First-principles data

[r2SCAN] K2TaF7 (space group P21/c): electron density of states mass = 38 m_e, effective density of conduction states at 300 K = 6e+21 per cm³, distance to the next conduction band = 0.00 eV, hole density of states mass = 28 m_e, effective density of valence states at 300 K = 3.7e+21 per cm³, distance to the next valence band = 0.00 eV
[r2SCAN] gallium americium oxide (GaAm₃O₆) (space group Cmc2₁): electron density of states mass = 21 m_e, effective density of conduction states at 300 K = 2.3e+21 per cm³, distance to the next conduction band of its spin = 0.00 eV, distance to the conduction bottom of the other spin = 1.27 eV, hole mass = 3.5 m_e, hole density of states mass = 2.1 m_e
[r2SCAN] barite-type potassium chlorate(VII): electron density of states mass = 0.61 m_e, effective density of conduction states at 300 K = 1.2e+19 per cm³, distance to the next conduction band = 0.97 eV, hole mass = 12 m_e, hole density of states mass = 17 m_e, effective density of valence states at 300 K = 1.7e+21 per cm³
[r2SCAN] hafnium iridium bismuth antimonide (Hf₂Ir₂BiSb) (space group Pm): electron density of states mass = 0.10 m_e, effective density of conduction states at 300 K = 8e+17 per cm³, distance to the next conduction band = 1.07 eV, hole mass = 0.49 m_e, hole density of states mass = 1.4 m_e, effective density of valence states at 300 K = 4.3e+19 per cm³
[r2SCAN] sodium thallium chromium oxide (NaTl₃Cr₂O₈) (space group P3̄m1): electron density of states mass = 3.2 m_e, effective density of conduction states at 300 K = 1.4e+20 per cm³, distance to the next conduction band = 0.00 eV, hole mass = 1.4 m_e, hole density of states mass = 2.0 m_e, effective density of valence states at 300 K = 7.2e+19 per cm³
[r²SCAN+rVV10] magnesium gallium telluride (Mg₂Ga₂Te₅) (space group P3̄m1): electron density of states mass = 0.12 m_e, effective density of conduction states at 300 K = 1.1e+18 per cm³, distance to the next conduction band = 0.53 eV, hole mass = 1.2 m_e, hole density of states mass = 4.5 m_e, effective density of valence states at 300 K = 2.4e+20 per cm³
[r2SCAN] neodymium tantalum oxide (Nd₃TaO₇) (space group Cmcm): electron density of states mass = 7.6 m_e, effective density of conduction states at 300 K = 5.2e+20 per cm³, distance to the next conduction band = 0.23 eV, hole mass = 1.9 m_e, hole density of states mass = 2.4 m_e, effective density of valence states at 300 K = 9.2e+19 per cm³
[r²SCAN+rVV10] yttrium indium bromide (YIn₃Br₆) (space group P2₁/c): electron density of states mass = 2.3 m_e, effective density of conduction states at 300 K = 9e+19 per cm³, distance to the next conduction band = 0.00 eV, hole mass = 1.9 m_e, hole density of states mass = 4.0 m_e, effective density of valence states at 300 K = 2e+20 per cm³